Sr₂Mg₁₆Ag [No. 160] by r2SCAN -> E_hull 26 meV per atom, cohesive energy Ec 1.83 eV/atom, DOS(EF) 0.47 per eV per atom, unrenormalized Sommerfeld coefficient γ0 20.9 mJ/(mol K²), theoretical density 2.33 g/cm3
Hf3Zr2Fe2 [C2/m] by r2SCAN -> E_hull 95 meV per atom, cohesive energy Ec 5.71 eV/atom, DOS(EF) 0.96 per eV per atom, unrenormalized Sommerfeld coefficient γ0 15.82 mJ/(mol K²), theoretical density 10.26 g/cm3, spin-orbit-corrected formation energy per atom -0.034 eV/atom